According to r²SCAN, La3CrWO6S3 (space group No. 176) (at 600 K) has a median phonon MFP for thermal transport of 9.2 nm, a median phonon group velocity (heat-carrying modes) of 2.6 km s⁻¹ and a median lifetime of heat-carrying phonons of 3.6 ps.

At the HSE06+SOC level, holes in CaGeO3 perovskite (space group Pnma) shows a (PF/τ)_max (300 K) of 19 ×10¹⁰ W/(m K² s), a (PF/τ)_max (600 K) of 43 ×10¹⁰ W/(m K² s) and a (PF/τ)_max (900 K) of 51 ×10¹⁰ W/(m K² s).

According to r²SCAN+rVV10, NaBaBSe3 (space group No. 12) has an electric field gradient (EFG) V_zz at barium nuclei of 2.92 ×10²¹ V/m², an electric field gradient asymmetry η at the barium nucleus of 0.19, a magnitude of e²qQ/h at the Ba site of 16.6 MHz, a highest Ba NQR frequency of 8.37 MHz, an electric field gradient (EFG) V_zz at boron nuclei of 2.23 ×10²¹ V/m² and an electric field gradient asymmetry η at the boron nucleus of 0.03.

At the r²SCAN level, LiSrBiS3 (space group P21/m) shows an electric field gradient (EFG) V_zz at lithium nuclei of 0.044 ×10²¹ V/m², an electric field gradient asymmetry η at the lithium nucleus of 0.16, a magnitude of e²qQ/h at the Li site of 0.042 MHz, a highest Li NQR frequency of 0.021 MHz, an electric field gradient (EFG) V_zz at strontium nuclei of 2.63 ×10²¹ V/m² and an electric field gradient asymmetry η at the strontium nucleus of 0.53.

According to r²SCAN, YGaAl (space group Pnma) has a ρ × λ (worst axis) of 27.9 ×10⁻¹⁶ Ω m².

According to r²SCAN+rVV10 with HSE06 band edges, the point defect Sb_Sn in Ag2SnTeS2 (space group No. 44) has a ZPL (e⁻ capture at q = +1) of 0.51 eV, a Franck–Condon shift for electron capture at charge +1 of 0.23 eV, a mean phonon energy of the q → q − 1 electron-capture transition with q = +1 of 24 meV, a Huang–Rhys factor (lower bound) for electron capture in the +1 charge state of 9.6, a classical electron capture barrier ΔE_b (initial charge +1) of 0.09 eV and an emission peak energy for radiative electron capture in charge state +1 of 0.28 eV.

According to r²SCAN, Mg2ZnO3(110) (space group No. 36) (9.8 Å film) has a calculated minimum direct band gap of 3.093 eV.

When Ta2O5 (phase not stated) at ambient pressure is measured, the refractive index is 2.27 (at 488 nm). At the TPSSh level, tantalum pentoxide (Ta2O5) (space group No. 12) (at 6 GPa) shows a strong-absorption edge at α = 10 × 10⁴ cm⁻¹ of 4.181 eV, a R(589 nm) of 14.88 %, an index of refraction n for 589 nm light of 2.256, an extinction coefficient k at 589 nm of 0.000, an index of refraction n for 193 nm light of 2.164 and an extinction coefficient k at 193 nm of 1.117.

At the r²SCAN+rVV10 level, Y3Bi2S (space group P-3m1) shows a color coordinate L* of 69, a color coordinate a* of -1, a color parameter b* of -1 and a CIELAB chroma C* of 1.

According to r²SCAN+SOC, LiBaAs (space group No. 187) (remark: The undoped crystal's own electrons and holes change the coefficient by 10 μV/K or more up to 10¹⁸ per cm³ at 900 K, and the second set's often at heavier doping and lower temperature too. Those values hang on the gap, and on giving electrons and holes the same relaxation time. r2SCAN usually makes a gap too narrow. HSE06 gives these bands a gap of 1.20 eV) has a ratio of electrical conductivity to relaxation time at 600 K without doping of 0.00034 ×10¹⁸ per Ω m s and a ratio of electrical conductivity to relaxation time at 900 K without doping of 0.016 ×10¹⁸ per Ω m s.

Experiment gives CdTe (F-43m) a band gap of 1.5 eV (zinc blende). At the B3LYP level, sphalerite-type cadmium telluride shows a calculated minimum vertical gap between the valence and conduction bands of 1.49 eV.

At the r²SCAN level, Ca2CuGa3Ge4 (space group No. 115) shows a magnitude of e²qQ/h at the Cu site of 8.40 MHz and a highest Cu NQR frequency of 4.20 MHz.

At the r²SCAN+rVV10 level, monolayer antimonene on Cu(100) shows an energy per unit area to separate the interface into unrelaxed slabs of 1.27 J/m2, an interfacial spacing of 2.32 Å, a WF of the contact of 4.67 eV and a sheet-induced vacuum level shift of -0.403 eV.

At the r²SCAN+SOC level, holes in orthorhombic KCdF3 (space group Pnma) shows a (PF/τ)_max (300 K) of 35 ×10¹⁰ W/(m K² s), a (PF/τ)_max (600 K) of 63 ×10¹⁰ W/(m K² s) and a (PF/τ)_max (900 K) of 82 ×10¹⁰ W/(m K² s).

According to MACE-MPA-0 (machine-learned potential), the point defect Au_Hg in HgRhF6 (space group No. 148) (1 in 4) has a ΔE_sub of 1.93 eV.

According to r²SCAN, Cu2HgSnSe3Te (space group No. 8) (-1.5% biaxial strain in the (010) plane, other dimensions held) has a lowest zone-centre optic mode frequency (negative when imaginary) of 31.15 1/cm.